Calculated properties

Q: What does DFT-PBEsol give for Ni3Ag3Sn2 (space group Pm)?
A: The volume of the unit cell is 134.5 Å³, the number of atoms in the cell is 8 and the volume per atom is 16.82 Å³.

Q: What does SevenNet-0 (machine-learned potential) give for monoclinic In₄P₃N (space group Cm)?
A: The volume of the unit cell is 379.5 Å³ and the number of formula units Z is 2.

Task: estimate the DFT-r2SCAN result for orthorhombic Ca₃CrO₄ (space group Pmmm).
Answer: volume of the unit cell (Z = 1) 104.7 Å³

Q: What does DFT-PBE give for tetragonal ZnO (space group P4₂/mnm)?
A: The volume of the unit cell is 103.9 Å³, the number of atoms in the cell is 8 and the volume per atom is 12.99 Å³.

Q: What does DFT-r2SCAN give for tetragonal SrC₄O₄ (space group P4/m)?
A: The volume of the unit cell is 119.0 Å³ and the number of atoms in the cell is 9.

Q: What does optB86b-vdW give for fct PtFe (remark: not the ground state; doubtful: the run may have ended in a false, metastable or unconverged electronic or spin state)?
A: The volume of the unit cell is 27.24 Å³ and the number of atoms in the cell is 2.

Q: What does DFT-r2SCAN give for trigonal PbNb₆S₈ (space group P-3)?
A: The volume of the unit cell is 274.1 Å³ and the number of atoms in the cell is 15.

Task: estimate the DFT-PBEsol result for trigonal TiTaNbC₃ (space group P3m1).
Answer: volume of the unit cell (6 atoms) 63.89 Å³

Task: estimate the r2SCAN+rVV10 result for triclinic RbAsSe₂ (space group P-1).
Answer: volume of the unit cell (16 atoms) 507.5 Å³

Task: estimate the DFT-PBEsol result for tetragonal Nb₄Ir₄Ga₂BiSb (space group I-4).
Answer: volume of the unit cell 454.6 Å³ and number of atoms in the cell 24

Q: What does DFT-PBEsol give for tetragonal YTiGe (space group P4/nmm)?
A: The volume of the unit cell is 122.1 Å³, the number of formula units Z is 2 and the volume per atom is 20.35 Å³.

Task: estimate the r2SCAN+U+rVV10 result for orthorhombic VOCl (space group Pmmn).
Answer: volume of the unit cell 98.34 Å³ and number of formula units Z 2

Task: estimate the r2SCAN+U result for trigonal NaLiV₂Cl₆ (space group P312).
Answer: volume of the unit cell 213.0 Å³ and number of atoms in the cell 10

Task: estimate the DFT-PBEsol result for CoRuAg3Cu3 (space group P2/m).
Answer: volume of the unit cell (16 atoms) 217.3 Å³

Task: estimate the DFT-PBEsol result for tetragonal MgCoPd₂B (space group P4/mmm).
Answer: volume of the unit cell (5 atoms) 64.70 Å³

Q: What does DFT-r2SCAN give for cubic Ca₃InTe₄ (space group Pm-3m)?
A: The volume of the unit cell is 257.0 Å³ and the number of atoms in the cell is 8.

Q: What does DFT-PBEsol give for rhombohedral RbBrF₆ (space group R-3m)?
A: The volume of the unit cell (hexagonal axes, 24 atoms) is 407.1 Å³.

Task: estimate the DFT-r2SCAN result for IrPt2 (space group P-3m1).
Answer: volume of the unit cell (3 atoms) 44.77 Å³

Task: estimate the DFT-r2SCAN result for monoclinic Er₃Pd₇P₄ (space group C2/m).
Answer: volume of the unit cell (Z = 2) 457.0 Å³

Task: estimate the DFT-r2SCAN result for orthorhombic Li₂BeGeO₄ (space group Pmn2₁).
Answer: volume of the unit cell 147.7 Å³, number of formula units Z 2 and volume per atom 9.230 Å³

Q: What does DFT-PBEsol give for tetragonal HfCr₅Ga₂ (space group P-4m2)?
A: The volume of the unit cell is 103.5 Å³, the number of atoms in the cell is 8 and the volume per atom is 12.94 Å³.

Task: estimate the DFT-PBEsol result for trigonal AgHf₂N₃ (space group P-3m1).
Answer: volume of the unit cell (6 atoms) 75.32 Å³

Q: What does DFT-PBEsol give for monoclinic Mg₄In₄Sn (space group Cm)?
A: The volume of the unit cell (Z = 2) is 416.1 Å³.

Task: estimate the DFT-r2SCAN result for tetragonal LiAgAl₂S₄ (space group I-4).
Answer: volume of the unit cell 328.4 Å³, number of formula units Z 2 and volume per atom 20.53 Å³

Task: estimate the DFT-r2SCAN result for triclinic CoSc₂VN₄ (space group P-1).
Answer: volume of the unit cell (Z = 2) 164.2 Å³

Q: What does DFT-PBEsol give for tetragonal CdSn₄Te₅ (space group I4/m)?
A: The volume of the unit cell (Z = 2) is 604.8 Å³.

Task: estimate the r2SCAN+D3(BJ) result for V3Te2Se4 (space group Cm).
Answer: volume of the unit cell 382.7 Å³ and number of atoms in the cell 18

Task: estimate the r2SCAN+rVV10 result for orthorhombic Al₂Po₃ (space group Imm2).
Answer: volume of the unit cell 346.3 Å³, number of atoms in the cell 10 and volume per atom 34.63 Å³

Q: What does DFT-r2SCAN give for tetragonal Ca₂YIr₄Ge₄ (space group I-42m)?
A: The volume of the unit cell is 434.3 Å³ and the number of atoms in the cell is 22.

Task: estimate the DFT-r2SCAN result for monoclinic Tl₃Mo₁₅Se₁₉ (space group P2₁/m).
Answer: volume of the unit cell 1702 Å³, number of atoms in the cell 74 and volume per atom 23.00 Å³

Q: What does DFT-HSE06 give for tetragonal Hg₄Te₃S (space group P-4m2)?
A: The volume of the unit cell is 262.8 Å³ and the number of formula units Z is 1.

Q: What does DFT-PBEsol give for Heusler MgPd₂In?
A: The volume of the unit cell is 261.1 Å³ and the number of atoms in the cell is 16.